Calculated properties

* ScLaYAg [P4mm]: optPBE-vdW (remark: doubtful) mean Fermi velocity 2.375 10⁵ m/s